Simulation summary

- Ni<sub>5</sub>Ba<sub>6</sub>O<sub>15</sub> (No. 155), biaxial ε<sub>∥</sub> = -1%, (10-10) plane: HSE06 magnetic moment 0.08 μ_B/atom
- americium (No. 139): LDA magnetic moment 0.00 μ_B/atom
- Pt<sub>2</sub>CoRh (No. 166): r2SCAN magnetic moment 0.91 μ_B/atom
- K<sub>2</sub>CuCr<sub>2</sub>O<sub>8</sub>·2H<sub>2</sub>O (No. 2): r2SCAN+U magnetic moment 0.00 μ_B/atom
- Ni<sub>2</sub>Nd<sub>3</sub>SrO<sub>8</sub> (No. 38): r2SCAN+U (remark: 4f moments left out; the magnetic order is undecided) magnetic moment 0.00 μ_B/atom
- Co<sub>2</sub>Ir<sub>2</sub>SiGe (No. 99), (1+1) SL: LDA magnetic moment 0.16 μ_B/atom
- Mg<sub>7</sub>Ca<sub>2</sub>As<sub>3</sub>P<sub>3</sub> (No. 157): r2SCAN magnetic moment 0.00 μ_B/atom
- Ti2V2Co (I4/mmm): r2SCAN (remark: the magnetic order is undecided) magnetic moment 0.00 μ_B/atom
- Sr3YCrO6 (R-3c): r2SCAN+U magnetic moment 0.00 μ_B/atom
- PdNiF<sub>6</sub> (No. 148): r2SCAN+U magnetic moment 0.25 μ_B/atom [lab value: saturation moment per atom 0.177 μB (LiSbF6 type, 4.2 K, magnetization vs 1/H)]
- Ni<sub>8</sub>Fe<sub>2</sub>Mn (No. 12): r2SCAN magnetic moment 1.33 μ_B/atom
- RuScSr<sub>2</sub>O<sub>6</sub> (No. 225): HSEsol (remark: not the ground state) magnetic moment 0.30 μ_B/atom
- Al2SnSi2 (P2): r2SCAN magnetic moment 0.00 μ_B/atom
- InPdBa<sub>3</sub> (No. 12): r2SCAN magnetic moment 0.02 μ_B/atom
- MnRhO<sub>5</sub>Se (No. 14): HSE06+D3 magnetic moment 0.50 μ_B/atom
- Fe<sub>2</sub>TiHf (No. 123): r2SCAN magnetic moment 0.00 μ_B/atom
- BaCuCO<sub>3</sub>F<sub>2</sub> (No. 57): r2SCAN magnetic moment 0.12 μ_B/atom
- gadolinium orthoniobate (No. 15): PBEsol+U+SOC magnetic moment 1.16 μ_B/atom
- PbSb2O6-type strontium metaantimonate: r2SCAN+rVV10 magnetic moment 0.00 μ_B/atom
- RbCoF3 (P4/mmm), on the lattice of KCoF3: optB86b-vdW magnetic moment 0.00 μ_B/atom
- Co5Ge (P-62m): r2SCAN magnetic moment 1.42 μ_B/atom
- Sn<sub>7</sub>Ag<sub>6</sub>Ge<sub>3</sub>P<sub>12</sub> (No. 146): r2SCAN magnetic moment 0.00 μ_B/atom
- Al<sub>2</sub>ZrSc<sub>5</sub> (No. 55): r2SCAN magnetic moment 0.00 μ_B/atom
- YTiSi (P4/nmm): optB86b-vdW magnetic moment 0.00 μ_B/atom
- Pd<sub>2</sub>B (No. 58): r2SCAN magnetic moment 0.00 μ_B/atom
- AlNiIrMn (No. 47): MS-B86bl (remark: doubtful: it relaxed to a cell whose proportions differ from the given one's by over 8%) magnetic moment 1.16 μ_B/atom
- lithium nitridoferrate(II) (No. 71): PBEsol magnetic moment 0.14 μ_B/atom
- Zr2O (Pnnm): r2SCAN magnetic moment 0.00 μ_B/atom
- Ti3VTe8 (R-3m), sheet, 2 layers: HSE12 magnetic moment 0.15 μ_B/atom
- AuCu<sub>3</sub>Pd<sub>12</sub> (No. 123): r2SCAN magnetic moment 0.00 μ_B/atom
- AuAg<sub>2</sub>Sr<sub>3</sub>Ba<sub>3</sub> (No. 189): r2SCAN magnetic moment 0.13 μ_B/atom
- Hf2VS6 (R-3): rMGGAC magnetic moment 0.11 μ_B/atom